Simulation summary

crystal & space group & system & expt. & method & remark & result \\
\hline
GdDySe$_2$I$_2$ & Pmm2 & - & - & r2SCAN+rVV10 & - & atomic volume 35.4 Å³/atom \\
Na$_2$UGeSe$_4$ & P2/m & - & - & r2SCAN+rVV10 & - & EFG V$_{zz}$ (Ge) 1.56 ×10²¹ V/m²; (V$_{xx}$ − V$_{yy}$)/V$_{zz}$ at the Ge site 0.59; magnitude of e²qQ/h at the Ge site 7.39 MHz; max. NQR freq. (Ge) 1.20 MHz \\
Hf$_2$ZrN$_4$ & Cmcm & - & - & r2SCAN & - & NN Hf–N separation 2.14 Å; NN Zr–N separation 2.14 Å \\
HfMn$_6$Sn$_6$ & P6/mmm & - & - & r2SCAN & - & fractional change in magnetic moment per fractional change in volume 0.94; bulk modulus 64.9 GPa \\
Sb$_4$TeSe$_3$Cl$_4$ & P3m1 & -2.4% (0001) biaxial strain & - & MACE-MPA-0+D3(BJ) (machine-learned potential) & - & atomic volume 29.4 Å³/atom \\
MgLu3O & Pmmm & on the lattice of MgSc3O & - & r2SCAN+D3(BJ) & - & mean density of states in a window of roughly ±0.2 eV centred on E$_F$ 0.605 states/eV per atom \\
Ac6TcO12 & R-3 & - & - & r2SCAN & - & average partial charge on actinium by Bader partitioning 2.25 e; average partial charge on technetium by Bader partitioning 2.53 e; average partial charge on oxygen by Bader partitioning -1.34 e \\
Ba$_2$ZrSi$_2$ & Ibam & - & - & r2SCAN+rVV10 & - & heat of formation -0.47 eV per atom \\
NiAs-type PtSn & P63/mmc & +1.6% biaxial strain in the (11-20) plane, other dimensions held & unstrained PtSn (B8_1, P63/mmc): band gap = 0 eV (a metal, no gap) & LDA & - & calculated electronic band gap 0.00 eV \\
Li$_2$MnV$_3$O$_8$ & R3 & (0001) slab & - & r2SCAN & may be polar & E$_{surf}$ 0.83 J m⁻² \\
CuZnGe2O6 & C2/c & - & - & r2SCAN & - & density-of-states mass of conduction electrons 6.8 m0; effective density of states for electrons at T = 300 K 4.5e+20 cm⁻³; E(next same-spin CB) − E(lowest CB) 0.74 eV; effective hole mass 5.9 m0; m$_h$* (DOS) 7.7 m0; N$_v$ at 300 K 5.4e+20 cm⁻³ \\
C16H21NO2 & P21 & - & - & r2SCAN+rVV10 & - & per-atom electron population of the occupied N(2p) states 3.5; VBM-referenced center of mass of the occupied N 2p partial DOS -4.63 eV \\
Sb$_2$S$_7$ & P-1 & - & - & PET-MAD-S 1.6+D3(BJ) (machine-learned potential) & - & atomic volume 26.1 Å³/atom \\
BaIn$_2$Si$_3$O$_{10}$ & P2$_1$/m & - & - & r2SCAN & - & hole effective mass along the b axis 2.8 m0; hole effective mass m$_h$* at 7° from the (001) normal 11 m0; hole mass 7° off the a-axis 18 m0 \\
Li(NH$_3$)B$_3$H$_8$ & Cc & holes & - & HSE06+SOC & The holes are so heavy that they may hop rather than move in bands, which the calculation assumes & thermoelectric power (TEP) at 900 K with doping of 1e+18 per cubic centimetre 836 μV/K; thermoelectric power (TEP) at 900 K with doping of 1e+19 per cubic centimetre 637 μV/K; thermoelectric power (TEP) at 900 K with doping of 1e+20 per cubic centimetre 439 μV/K; thermoelectric power (TEP) at 900 K with doping of 1e+21 per cubic centimetre 241 μV/K \\
orthorhombic MgSiN$_2$ & Pna2$_1$ & point defect Sb$_\text{Mg}$, 6.25% Sb doping & - & HSE06 & - & lattice constant a 5.287 Å; unit cell dimension b 6.498 Å; cell length c 5.016 Å; ⟨d$_{NN}$⟩ (dopant site, 4-fold coordination) 2.384 Å; relative change in volume per atom 1.903 % \\